First-principles data

Task: estimate the GGA-PBEsol result for tetragonal Co2Pt2Cu3 (No. 107).
Answer: unit cell volume 172.0 Å³, number of formula units Z 2 and volume per atom 12.28 Å³

Q: What does r2SCAN+D3(BJ) give for LaScH2I4 (C2/m)?
A: The conventional cell volume is 862.1 Å³, the number of atoms in the cell is 32 and the volume per atom is 26.94 Å³.

Task: estimate the r²SCAN result for monoclinic InGa3As3Sb (No. 8).
Answer: conventional cell volume 409.7 Å³, number of atoms in the cell 16 and volume per atom 25.61 Å³

Task: estimate the vdW-DF3-opt2 result for Pt2SSe2Te (P3m1).
Answer: volume of the conventional unit cell (6 atoms) 125.2 Å³

Q: What does r2SCAN+rVV10 give for 1T-zirconium diselenide?
A: The unit-cell volume (Z = 1) is 76.86 Å³.

Q: What does PET-OMAD-S (machine-learned potential) give for Au10SnGe (P-1)?
A: The cell volume is 210.4 Å³ and the number of atoms in the cell is 12.

Task: estimate the r2SCAN+D4 result for tetragonal CaMgZn2Al (No. 119).
Answer: cell volume 204.0 Å³ and number of atoms in the cell 10

Q: What does r²SCAN give for trigonal Ti6N (No. 162)?
A: The conventional cell volume is 107.7 Å³ and the number of atoms in the cell is 7.

Task: estimate the r2SCAN+D4 result for orthorhombic ammonia (No. 19).
Answer: unit-cell volume (Z = 4) 113.4 Å³ and volume per atom 7.090 Å³

Q: What does r²SCAN give for orthorhombic LaBiF6 (No. 38)?
A: The unit cell volume is 222.4 Å³, the number of atoms in the cell is 16 and the volume per atom is 13.90 Å³.

Task: estimate the r²SCAN result for Cd2Zn5STe6 (R3m).
Answer: unit cell volume (hexagonal axes, Z = 3) 1220 Å³

Task: estimate the r²SCAN result for rhombohedral Li3Ag3ZnF8 (No. 166).
Answer: unit cell volume (hexagonal axes, Z = 3) 528.3 Å³ and volume per atom 11.74 Å³

Q: What does EAM (force field) give for Pd (Fm-3m)?
A: The unit-cell volume is 58.88 Å³, the number of atoms in the cell is 4 and the volume per atom is 14.72 Å³.

Task: estimate the Stillinger-Weber (force field) result for tetragonal Cd2SSe (No. 115).
Answer: unit cell volume (4 atoms) 104.9 Å³

Q: What does r2SCAN+rVV10 give for monoclinic TiSnS3 (No. 11)?
A: The conventional cell volume is 214.5 Å³, the number of atoms in the cell is 10 and the volume per atom is 21.45 Å³.

Task: estimate the r2SCAN+rVV10 result for orthorhombic NbClF8 (No. 54).
Answer: unit cell volume 576.4 Å³ and number of formula units Z 4

Task: estimate the GGA-PBE result for LaMgAs (P63/mmc).
Answer: unit cell volume 149.4 Å³, number of formula units Z 2 and volume per atom 24.90 Å³

Task: estimate the PET-OMAD-S (machine-learned potential) result for monoclinic K4AuI2Cl (No. 10).
Answer: unit cell volume 304.5 Å³ and number of atoms in the cell 8

Q: What does GGA-PBEsol give for Ni3AgCu2Al2 (R3m)?
A: The volume of the conventional unit cell (hexagonal axes) is 292.1 Å³ and the number of atoms in the cell is 24.

Task: estimate the DFT-LDA result for tetragonal Y2Co5P2 (No. 123).
Answer: unit-cell volume 118.4 Å³, number of formula units Z 1 and volume per atom 13.15 Å³

Q: What does PBE+U give for tetragonal Pb3HfTi2O9 (No. 123)?
A: The cell volume V is 198.7 Å³ and the number of atoms in the cell is 15.

Task: estimate the r2SCAN+rVV10 result for Na3CaY3Te7 (R3m).
Answer: cell volume V (hexagonal axes, Z = 3) 1320 Å³

Task: estimate the optB86b-vdW result for tetragonal CaAgAs (No. 139).
Answer: volume of the unit cell 261.9 Å³, number of atoms in the cell 12 and volume per atom 21.83 Å³

Q: What does SevenNet-l3i5 (machine-learned potential) give for orthorhombic Pb2Si2CGe3 (No. 35)?
A: The cell volume is 756.7 Å³, the number of formula units Z is 4 and the volume per atom is 23.65 Å³.